First-principles data

At the DFT-PBEsol level, beta-Ti3Au (Pm-3n) shows a lattice constant a of 5.041 Å. Experimentally, Ti3Au (Pm-3n) has a = 5.096 Å (A15, X-ray diffraction).